Computed values

r²SCAN predicts that Ni3CuO4 (space group No. 139) has a unit cell volume of 145.4 Å³ and a number of atoms in the cell of 16.

r²SCAN predicts that NaScS2 (space group P63/mmc) has a unit-cell volume (8 atoms) of 162.7 Å³ and a volume per atom of 20.34 Å³.

GFN1-xTB (tight binding) predicts that V2CN (space group No. 123) has a unit cell volume of 34.05 Å³ and a number of atoms in the cell of 4.

MS-B86bl predicts that RuHfGe (space group No. 187) has a cell volume V (3 atoms) of 49.23 Å³.

r2SCAN+rVV10 predicts that Au3Bi4 (space group C2/m) has a cell volume of 371.0 Å³ and a number of formula units Z of 2.

PET-MAD-S 1.6+D3(BJ) (machine-learned potential) predicts that C5H5F3GaN (space group P21/c) has a cell volume of 619.2 Å³, a number of formula units Z of 4 and a volume per atom of 10.32 Å³.

HSE06 gives CaFe2O4-type monocalcium gallate a volume of the unit cell (28 atoms) of 287.3 Å³ and a volume per atom of 10.26 Å³.

PBEsol predicts that cubic perovskite lead titanium oxide has a volume of the unit cell of 60.26 Å³ and a number of formula units Z of 1.